First-principles data

When CaGaO(BO3) (Ccc2) is calculated with DFT-r2SCAN, the elastic constant (C44) is 14.4 GPa, the elastic constant (C55) is 35.6 GPa and the elastic constant (C66) is 29.0 GPa. When KNa4GeAs3 (Pnma) is calculated with r2SCAN+rVV10, the elastic constant (C44) is 9.5 GPa, the elastic constant (C55) is 17.6 GPa and the elastic constant (C66) is 6.9 GPa.